First-principles data

Pd5LaCaGe2 (space group P4/mmm) by DFT-r2SCAN -> electric field gradient Vzz at Ca -1.50 ×10²¹ V/m², EFG asymmetry parameter η at the Ca site 0.00, Ca quadrupolar coupling constant CQ (absolute value) 1.48 MHz, Ca NQR frequency ν_NQR (highest line) 0.317 MHz, electric field gradient Vzz at La -0.35 ×10²¹ V/m², EFG asymmetry parameter η at the La site 0.00